Computed values

B2 AgMg by revPBE → cell volume (Z = 1) 38.17 Å³, volume per atom 19.08 Å³
ZnCdSe₂ in No. 26 by GGA-PBE → cell volume (8 atoms) 212.6 Å³